[r2SCAN+U] Mn1 O3 Si1 (P2_1/c), Si(2p3/2) photoemission peak: BE relative to the VBM = 102.80 eV
[r2SCAN] Ca2 Ir1 O6 Sr1 (P2_1/c): Neel temperature = 37 K, molecular-field ordering temperature = 60 K, asymptotic Curie temperature = -117 K, energy width of the spin-wave spectrum = 16 meV, spin-wave velocity vsw (maximum) = 11 km/s, velocity of the slowest spin waves = 3.1 km/s
[r2SCAN+rVV10] Ce1 I1 Ir1 (P-3m1): cell volume per atom = 31 A^3/atom
[the RPA on a reaction (on r2SCAN's orbitals, with some energies from r2SCAN)] Be1 Mg1 P4 Si2 (I-4), reaction: uptake_O2 (remark: from its rivals): RPA energy release (−ΔE) for the O2 uptake reaction = 9.26 eV per molecule
[r2SCAN+U] CoMnFe(PO4)3 (Pm): E_above_hull = 30 meV atom⁻¹, theoretical density = 3.69 g cm⁻³
[r2SCAN+rVV10] bilayer of NbSe2Br2 (remark: this method failed a lab check: work of separation): work of separation W_sep = 0.233 J/m^2
[r2SCAN] Sm2ThS5 (Pnma), at 300 K: lattice thermal conductivity (kL) = 1.9 W/mK, κL (isotopically pure) = 2.0 W/mK, lattice thermal conductivity at a grain size of 100 nm = 1.4 W/mK, phononic thermal diffusivity = 1.2 mm²/s, constant-volume heat capacity = 1.67 MJ/(m³ K), heat-capacity-weighted mean anharmonic linewidth relative to frequency (%) = 2.8
[r2SCAN, of the electrons alone, at long wavelengths] Ca1 Ge1 O3 (P-1): refractive index anisotropy (Δn) = 0.037, refraction index = 1.762
[MACE-MPA-0 (machine-learned potential)] Ag1 Pt1 (R-3m), at the lattice parameters of PtPd (remark: without LO-TO splitting): maximum zone-center phonon frequency (no LO-TO splitting) = 216 1/cm
[r2SCAN+rVV10] P63/mmc Ti2AlC(0001) on P63mc BeO(10-10): minimum interfacial distance = 2.17 Å, interfacial dipole energy = 1.36 eV
[r2SCAN] Li4 Mg1 O6 Te1 (C2): hole effective mass mh* at 2° to the [101] axis = 1.4 m_0, b-axis hole effective mass = 2.3 m_0, hole effective mass mh* at 2° to the [10−1] axis = 7.9 m_0
[PBEsol] Al2 La1 O6 Y1 (R32) (remark: without LO-TO splitting): maximum zone-center phonon frequency (no LO-TO splitting) = 755 1/cm
[r2SCAN+rVV10] cubic CoGa (111) deposited on hexagonal BN (0001): minimum interfacial distance = 2.26 Å, interfacial dipole energy = 1.06 eV
[r2SCAN+U+rVV10] β-TiBr3 (P63/mcm): mean vibrational wavenumber of the Ti sublattice = 208 1/cm, mean vibrational wavenumber of the Br sublattice = 113 1/cm
[r2SCAN] Ag2 O7 S2 (P-1), (010) face, O-terminated, with O beneath: γ_surf = 0.3 J/m^2
[r2SCAN+U] Mn2 O8 Sr1 V2 (I4_1cd): magnetization M = 0.0 Bohr magnetons per atom